Calculated properties

At the HSE06 level, HgIn2Te2 (P21/m) shows a bandgap calculated with spin–orbit coupling (SOC) of 0.00 eV. At the r2SCAN+rVV10 level, CaMg2Bi2 (P-3m1) shows an rms vibrational amplitude of calcium along a single axis at T = 0 K of 0.058 angstrom, an rms vibrational amplitude of magnesium along a single axis at T = 0 K of 0.062 angstrom and an rms vibrational amplitude of bismuth along a single axis at T = 0 K of 0.036 angstrom. According to TASK, AlFe₄VSi₂ (R3̄m, rhombohedral) has a theoretical band-gap energy of 0.64 eV. At the r2SCAN+SOC level, C₂₀H₆F₈N₆O₆ (P1̄, triclinic) shows a SOC-induced valence-band spin splitting of 0.00 meV, a linear-in-k valence-band spin-splitting parameter of 0.00 eV Å, a conduction-band spin splitting Δ_c of 0.00 meV and a conduction-band spin-splitting coefficient α of 0.00 eV Å. At the r²SCAN level, Mg2NbB6 (P6/mmm) shows an elastic modulus c11 of 531 GPa, an elastic modulus c12 of 75.4 GPa, an elastic modulus c13 of 51.2 GPa, an elastic modulus c33 of 401 GPa and an elastic modulus c44 of 155 GPa. According to r²SCAN, AuTa₄C₃ (P6₃/mmc, hexagonal) has an average interband contribution to Im(ε) in the 800–2500 nm range of 41. At the r2SCAN+rVV10 level, Cs₁₂O₃Cl₅ (P6̄2m, hexagonal) shows a worst-axis ρ_0λ of 638 ×10⁻¹⁶ Ω m² and a degree of transport spin polarisation of -82 %. At the r²SCAN level, Ba2Ga2SiO7 (P21) shows an electron DOS mass m_de of 0.42 m_e, a N_C (300 K) of 6.8e+18 per cm³, a splitting between the lowest and second-lowest conduction bands of 1.81 eV, a hole mass of 8.4 m_e, a m_h* (DOS) of 13 m_e and a valence-band effective DOS at 300 K of 1.1e+21 per cm³. According to r2SCAN+D3, amorphous Ge30Si10Sb9Se51 (remark: a learned potential made the glass) has a theoretical band gap E_g excluding band-tail states of 1.526 eV. At the r²SCAN level, Ga₃Pt₄MgBa₂ (P4̄m2, tetragonal) shows an elastic shear modulus of 17.2 GPa, a Young's modulus E of 48.4 GPa, a Poisson ratio of 0.41, a mass density of 10 g/cm^3, a K of 85.3 GPa and an A_U of 5.7. At the r2SCAN+rVV10 level, Ba2CaP2 (P21/c) shows a specific isochoric heat capacity c_v at T = 298 K of 0.314 kJ/(kg K). At the r2SCAN+SOC level, rhombohedral CaC₆ (remark: The undoped crystal's own electrons and holes change the coefficient by 10 μV/K or more up to 10²¹ per cm³ at 300 K, up to 10²¹ at 600 K and up to 10²¹ at 900 K, and the second set's often at heavier doping and lower temperature too. Those values, of which some even have their sign reversed, hang on the overlap, and on giving electrons and holes the same relaxation time. r2SCAN can close a real gap. HSE06 gives these bands no gap) shows an intrinsic Seebeck coefficient at 300 K with DOS scattering of -3 μV K⁻¹, an intrinsic Seebeck coefficient at 600 K with DOS scattering of -6 μV K⁻¹ and an intrinsic Seebeck coefficient at 900 K with DOS scattering of -8 μV K⁻¹. According to r2SCAN+rVV10 with HSE06 band edges, antisite S on the W sublattice (SW) in tungstenite (WS₂) (P6₃/mmc, hexagonal) has a number of unpaired electrons (q = 0) of 0.00, a number of unpaired electrons (q = -1) of 1 and a number of unpaired electrons (q = -2) of 0.00. At the r²SCAN level, A15 IrTi₃ (remark: without LO-TO splitting) shows a highest-frequency Γ mode without LO–TO splitting of 324 cm^-1. At the r²SCAN level, CoY₂LaCa (P4/mmm, tetragonal) shows an abs(C_Q) for Co of 44.9 MHz and a max. NQR freq. (Co) of 9.63 MHz. At the r²SCAN level, NiTa₂Si₂ (C2/m, monoclinic) shows a CIELAB lightness of 76, a color coordinate a* of 0.00, a colour coordinate b* of 1 and a CIELAB chroma of 1. According to r²SCAN, MgSiO3 (Pbcn) has an elastic modulus c11 of 242 GPa, an elastic modulus c12 of 79.7 GPa, an elastic modulus c13 of 59.7 GPa, an elastic modulus c22 of 162 GPa, an elastic modulus c23 of 68.9 GPa and an elastic modulus c33 of 240 GPa. According to r²SCAN, Ir₃SrSi₂ (P6/mmm, hexagonal) has an enthalpy of formation of -0.82 eV atom⁻¹. According to r²SCAN, an YSn₃ contact to GaN(0001) has an interfacial energy of 0.39 J/m². At the HSE06 level, Ba3OSe2 (C2/c) shows a theoretical minimum direct band gap of 3.56 eV and a bandgap calculated with spin–orbit coupling (SOC) of 3.49 eV. According to a calculation of Ce³⁺'s light (r2SCAN+U ΔSCF and a learned potential's force constants), Sr₃K₂Br₈ (C2, monoclinic) has a width of each of the two Ce³⁺ emission bands at 300 K of 140 meV. At the r2SCAN+SOC level, valence-band holes in cubic TiBaO₃ shows a Seebeck coefficient S at T = 900 K and doping concentration 1e+18 cm⁻³ of 869 μV K⁻¹, a Seebeck coefficient S at T = 900 K and doping concentration 1e+19 cm⁻³ of 671 μV K⁻¹, a Seebeck coefficient S at T = 900 K and doping concentration 1e+20 cm⁻³ of 473 μV K⁻¹ and a Seebeck coefficient S at T = 900 K and doping concentration 1e+21 cm⁻³ of 276 μV K⁻¹. According to r2SCAN+rVV10, Y₂O₃ (Pbca, orthorhombic) has a theoretical band-gap energy of 5.07 eV. In the lab, Y2O3 (cubic, Ia-3) shows a band gap of 5.6 eV. At the r²SCAN level, PdMnCaAs₂ (I4̄m2, tetragonal) shows an electron occupation of the 3d subshell per manganese atom of 5.6, a manganese 3d band centre (filled states only, Fermi level at zero) of -3.26 eV, an electron occupation of the 4d subshell per palladium atom of 9.3, a palladium 4d band centre (filled states only, Fermi level at zero) of -3.45 eV, an electron occupation of the 4s subshell per arsenic atom of 1.7 and an arsenic 4s band centre (filled states only, Fermi level at zero) of -11.63 eV.